DFT results

PET-OMat-S (machine-learned potential) gives strontium zirconium selenide [P6<sub>3</sub>/mmc] a conventional cell volume (10 atoms) of 278.0 Å³.

GGA-PBE predicts that YAl7N8 [P3m1] has a conventional cell volume (Z = 1) of 183.3 Å³.

r²SCAN+D3(BJ)-ATM predicts that WTaN [P31m] has a conventional cell volume (9 atoms) of 114.4 Å³ and a volume per atom of 12.71 Å³.

r²SCAN predicts that lanthanum dialuminide [I4<sub>1</sub>/amd] has a volume of the conventional unit cell of 308.0 Å³, a number of atoms in the cell of 12 and a volume per atom of 25.67 Å³.